pyrite-type SiN₂, H interstitial defect (Hᵢ) / r2SCAN with HSE06 band edges / (+1/-1) thermodynamic transition level above the valence band edge 2.59 eV / (+1/-1) thermodynamic transition level below the conduction band edge 4.14 eV
CrCaO₃ in Pnma, #62 / r2SCAN+U / mean Bader effective charge Q_B of Ca 1.60 e / mean Bader effective charge Q_B of Cr 2.08 e / mean Bader effective charge Q_B of O -1.23 e